La3Pd4Zn4 [Immm] / r²SCAN / energy above hull (E_hull): 0.0 meV/atom / energy of cohesion: 3.82 eV/atom / electronic DOS g(E_F): 0.49 per eV per atom / unrenormalized Sommerfeld coefficient γ_0: 12.6 mJ/(mol K²) / density ρ: 8.14 g/cm^3
Ga3MnBa [No. 221] / r²SCAN / energy above hull (E_hull): 81 meV/atom / energy of cohesion: 3.12 eV/atom / electronic DOS g(E_F): 0.09 per eV per atom / unrenormalized Sommerfeld coefficient γ_0: 1.05 mJ/(mol K²) / density ρ: 5.95 g/cm^3
BiZn2Y6 [No. 71] / r²SCAN / energy above hull (E_hull): 72 meV/atom / energy of cohesion: 3.70 eV/atom / electronic DOS g(E_F): 0.62 per eV per atom / unrenormalized Sommerfeld coefficient γ_0: 13.23 mJ/(mol K²) / density ρ: 5.73 g/cm^3 / SOC-corrected formation energy: -0.362 eV/atom
L12 PdCu3 [Pm-3m] / r²SCAN / energy above hull (E_hull): 0.0 meV/atom / energy of cohesion: 4.04 eV/atom / electronic DOS g(E_F): 0.37 per eV per atom / unrenormalized Sommerfeld coefficient γ_0: 3.48 mJ/(mol K²) / density ρ: 9.96 g/cm^3 [expt.: PdCu3 (disordered fcc (A1), Fm-3m): Sommerfeld coefficient = 3.08 mJ/(mol K²)]
TaW2TiSi4 [No. 25] / PBEsol+DMFT / Sommerfeld coefficient γ: 7.552 mJ/(mol K²)
Ga2Cs2As2O [No. 12] / r²SCAN+rVV10 / entropy of lattice vibrations at 50 K: 42.7 J/(mol K) / entropy of lattice vibrations at 100 K: 107.8 J/(mol K) / entropy of lattice vibrations at 200 K: 203.7 J/(mol K) / entropy of lattice vibrations at 298 K: 266.7 J/(mol K) / entropy of lattice vibrations at 600 K: 384.3 J/(mol K) / entropy of lattice vibrations at 1000 K: 472.5 J/(mol K)
SrMgAgBi [F-43m] / GGA-PBEsol / lowest q = 0 optical phonon frequency ν_opt (minus sign if imaginary): 58.03 cm^-1 / mean coefficient of linear thermal expansion at T = 300 K: 28.34 ppm/K / average Grüneisen parameter at 300 K: 2.281 / heat capacity C_p at 300 K: 104.28 J/(mol K) / S_298.15: 203.28 J/(mol K)
Bi2AsSe [P2/c] / r²SCAN+rVV10 / energy above hull (E_hull): 100 meV/atom / energy of cohesion: 2.82 eV/atom / electronic DOS g(E_F): 0.43 per eV per atom / unrenormalized Sommerfeld coefficient γ_0: 4.00 mJ/(mol K²) / density ρ: 8.68 g/cm^3 / SOC-corrected formation energy: -0.073 eV/atom
MnCr3 [No. 123] / r²SCAN / energy above hull (E_hull): 29 meV/atom / energy of cohesion: 3.39 eV/atom / electronic DOS g(E_F): 0.47 per eV per atom / unrenormalized Sommerfeld coefficient γ_0: 4.44 mJ/(mol K²) / density ρ: 6.49 g/cm^3
Ga2MgTeO6 [No. 15] / r²SCAN / molar heat capacity at constant volume at 50 K: 26 J/(mol K) / molar heat capacity at constant volume at 100 K: 75 J/(mol K) / molar heat capacity at constant volume at 200 K: 148 J/(mol K) / molar heat capacity at constant volume at 298 K: 188 J/(mol K) / molar heat capacity at constant volume at 600 K: 230 J/(mol K) / molar heat capacity at constant volume at 1000 K: 242 J/(mol K)
AuIr4La2As3 [No. 115] / r²SCAN / energy above hull (E_hull): 103 meV/atom / energy of cohesion: 5.57 eV/atom / electronic DOS g(E_F): 0.30 per eV per atom / unrenormalized Sommerfeld coefficient γ_0: 7.1 mJ/(mol K²) / density ρ: 12.81 g/cm^3 / SOC-corrected formation energy: -0.716 eV/atom
GaMn2W(110) surface [No. 225], 8.3 Å slab / PBEsol+DMFT / Sommerfeld coefficient γ: 45.04 mJ/(mol K²)